DFT results

* Cs15Ca16AuI16Br32 (Cm, No. 8): r2SCAN0 volume of the unit cell (Z = 2) 6326 Å³, volume per atom 39.54 Å³
* CdI2-type germanium diiodide: DFT-LDA volume of the unit cell (Z = 1) 98.97 Å³
* Co2Pd4NiPt intermetallic (Pm, No. 6): PET-OMat-S (machine-learned potential) conventional cell volume (8 atoms) 110.9 Å³
* cesium lithium indium fluoride (Cs2LiInF6) (P-3m1, No. 164): r2SCAN+rVV10 cell volume 177.2 Å³, number of formula units Z 1